DFT results

formula	symmetry	functional	result
LiMnRe₃O₁₂	No. 1	r2SCAN+U	largest atomic moment 4.20 μB; magnetisation 0.00 T; lead of parallel spins over the best other order -4 meV per magnetic atom
LiScCl₃	No. 2	r2SCAN	theoretical least direct gap 0.28 eV